Computed values

HSE06 with spin-orbit coupling where it matters, at 300 K predicts that Ruddlesden–Popper Ba3Sn2O7 has an n-type DOS effective mass md* at the HSE06 level of 0.38 m₀.